Computed values

Q: What does r²SCAN give for Ba2MgSi (P4/mmm)?
A: The net moment per formula unit is 0.00 μB.

Task: estimate the GGA-PBEsol result for RuCoNi (I4mm) (remark: another spin order may be lower).
Answer: net moment 1.47 μB/formula unit

Q: What does r2SCAN+rVV10 give for antiperovskite InNi<sub>3</sub>N?
A: The magnetic moment is 0.00 μB/formula unit.

Q: What does r2SCAN+rVV10 give for NdSb<sub>2</sub> (neodymium diantimonide) (Cmce) (remark: 4f moments left out)?
A: The magnetic moment per formula unit is 0.00 μB.

Q: What does GGA-PBEsol give for the lithium platinum boride LiPt<sub>2</sub>B<sub>2</sub> (I4/mmm)?
A: The total spin moment is 0.00 μB/formula unit.

Task: estimate the r²SCAN result for cubic perovskite cesium calcium bromide.
Answer: total magnetic moment 0.00 μB per formula unit

Task: estimate the r2SCAN+U result for the nickel palladium oxide NiPd<sub>2</sub>O<sub>3</sub> (Cm).
Answer: total spin moment 0.1 μB/formula unit

Task: estimate the PBE+U result for Ba2FeAs2O8 (C2/m).
Answer: magnetic moment 0.00 μB per formula unit

Task: estimate the GGA-PBEsol result for CoIr (P-3m1) (remark: other calculations of this phase find no net moment).
Answer: total magnetic moment 1.62 μB/formula unit

Q: What does DFT-LDA give for the Mn-Zn compound MnZn (Pm-3m) (remark: other calculations of this phase find no net moment)?
A: The total spin moment per formula unit is 2.70 μB.

Task: estimate the r2SCAN+U result for scheelite-type lead molybdate.
Answer: net magnetic moment 0.00 μB per formula unit

Q: What does r2SCAN+rVV10 give for ZnSrSiS<sub>4</sub> (P3<sub>1</sub>)?
A: The total magnetic moment per formula unit is 0.00 μB.